Simulation summary

Formula; Space group; System; Theory; Remark; Result
SrCa₂WN₄; Pbca, orthorhombic; -; r²SCAN; -; "root-mean-square displacement of strontium atoms along a at 298 K 0.110 angstrom; rms vibrational amplitude of Sr in the b direction at 298 K 0.087 angstrom; square root of the c-axis mean-square displacement (MSD) of Sr at 298 K 0.088 angstrom; root-mean-square displacement of calcium atoms along a at 298 K 0.081 angstrom; rms vibrational amplitude of Ca in the b direction at 298 K 0.087 angstrom; square root of the c-axis mean-square displacement (MSD) of Ca at 298 K 0.087 angstrom"
TiAu8Zn2; C2/m; -; r²SCAN; -; unsigned on-site spin magnetic moment (Ti, w/ SOC) 0.30 Bohr magnetons
α-cristobalite SiO2; P41212; holes; r2SCAN+SOC; -; "thermoelectric power at 900 K and a carrier density of 1e+18 cm⁻³ 830 μV/K; thermoelectric power at 900 K and a carrier density of 1e+19 cm⁻³ 632 μV/K; thermoelectric power at 900 K and a carrier density of 1e+20 cm⁻³ 435 μV/K; thermoelectric power at 900 K and a carrier density of 1e+21 cm⁻³ 246 μV/K"
YMgAuZn; F-43m; -; r²SCAN; metallic, and in good metals electrons carry most of the heat; "ratio of bulk modulus to shear modulus 2.80; vl 3.89 km/s; transverse speed of sound 1.91 km/s; Debye-averaged speed of sound 2.15 km/s; θD 235 K; glass limit of κ_lat 0.58 W m-1 K-1"
TlZrTaO₆; P4₂nm, tetragonal; -; r²SCAN; -; "electron mass m* in the basal (ab) plane 1.0 m_e; effective electron mass in the c direction 0.64 m_e"
Rb2Sn(OH)6; R-3; -; r²SCAN; -; "O-site Vzz 11.5 ×10²¹ V/m²; EFG asymmetry (O) 0.82; O quadrupolar coupling constant CQ (absolute value) 7.11 MHz; frequency of the uppermost O NQR line 1.94 MHz; H-site Vzz 3.84 ×10²¹ V/m²; EFG asymmetry (H) 0.03"
Ti2NbBi; P4/mmm; -; GGA-PBEsol; -; bulk modulus B0 128 GPa
C16H6CuN8; P-1; -; r2SCAN+rVV10; -; volume 12.1 A^3/atom